1. Zn₃PtLa₂Ge₄ (P4̄m2): r²SCAN interband imaginary permittivity ε″ at 3 eV 14, interband imaginary permittivity ε″ at 5 eV 9.0
2. Sr₂CuB₂O₆ (C2/m): r²SCAN+U largest spin magnetic moment in an atom-centered sphere 0.68 Bohr magnetons
3. C₁₁H₁₆O₅ (P1̄): r²SCAN+rVV10 calculated VBM–CBM gap 3.88 eV
4. Bi₂SeS₂ (R3̄m): r²SCAN+rVV10 elastic constant C11 90.3 GPa, elastic constant C12 28.2 GPa, elastic constant C13 19.3 GPa, elastic constant C33 35.4 GPa, elastic constant C44 18.0 GPa, elastic constant C14 -9.4 GPa
5. AlZn₃Nb₂ (R3̄m), (011̄2)-oriented surface, a half-occupied layer of Zn termination above Nb: r²SCAN electron work function 4.21 eV
6. TiMnLaSrO₆ (P1): r²SCAN+U density of states effective mass for electrons 3.3 m₀, effective density of states in the conduction band at 300 K 1.5e+20 cm⁻³, E(next same-spin CB) − E(lowest CB) 0.32 eV, hole mass 1.8 m₀, density of states effective mass of holes 2.9 m₀, effective density of states in the valence band at 300 K 1.3e+20 cm⁻³
7. MoRu5Si4 (P4/mmm): r²SCAN elastic constant C11 544 GPa, elastic constant C12 143 GPa, elastic constant C13 176 GPa, elastic constant C33 497 GPa, elastic constant C44 90.7 GPa, elastic constant C66 105 GPa
8. InKSe (Cmcm): r²SCAN (remark: doubtful: the gap is so narrow that the bands may be inverted) effective mass of electrons 0.06 m₀
9. Ge₂IrTe₂Se₂ (C2/m): r²SCAN+rVV10 density of states at the Fermi energy 0.34 per eV per atom
10. CaLaPtSi3 (Fmmm): r²SCAN Drude plasma frequency 1.90 eV, v_F,rms 3.80 ×10⁵ m/s, resistivity–mean free path product (ρλ) 56.1 ×10⁻¹⁶ Ω m², lowest Drude plasma frequency 1.55 eV, maximum plasma frequency 2.27 eV, figure of merit ρλ along the optimal transport axis 41.3 ×10⁻¹⁶ Ω m²
11. La₄N₂Te₂S (C2/m), holes: HSE06+SOC S (900 K, doping 1e+18 cm⁻³) 614 μV K⁻¹, S (900 K, doping 1e+19 cm⁻³) 448 μV K⁻¹, S (900 K, doping 1e+20 cm⁻³) 259 μV K⁻¹, S (900 K, doping 1e+21 cm⁻³) 105 μV K⁻¹
12. RhLi₂NaH₆ (P3̄m1): r²SCAN principal EFG component V_zz at the Na site -3.12 ×10²¹ V/m², EFG asymmetry parameter η at the Na site 0.00, absolute value of eQV_zz/h at the sodium nucleus 7.84 MHz, Na NQR frequency ν_NQR (highest line) 3.92 MHz, principal EFG component V_zz at the Li site 0.186 ×10²¹ V/m², EFG asymmetry parameter η at the Li site 0.00
13. Y2ZrFe9 (R-3m): r²SCAN Drude plasma frequency 2.85 eV, v_F,rms 2.75 ×10⁵ m/s, resistivity–mean free path product (ρλ) 20.5 ×10⁻¹⁶ Ω m², lowest Drude plasma frequency 2.38 eV, maximum plasma frequency 3.06 eV, figure of merit ρλ along the optimal transport axis 18.3 ×10⁻¹⁶ Ω m²
14. Ga₂RhHf₆ (P6̄2m): r²SCAN density of states at the Fermi energy 0.97 per eV per atom
15. ScAgKBr₆ (C2): r²SCAN+rVV10 hull distance 52 meV atom⁻¹, cohesion energy 3.29 eV atom⁻¹, crystal density 3.85 g/cm^3
16. FeTiAs (Pnma): r²SCAN As 4p orbital occupancy per atom 3.9, DOS-weighted average of E − E_F over occupied As 4p states -5.02 eV